Th(AsO4)F (C2/m, no. 12), T = 300 K | r2SCAN meta-GGA | isochoric heat capacity Cv 1.98 MJ/(m³ K)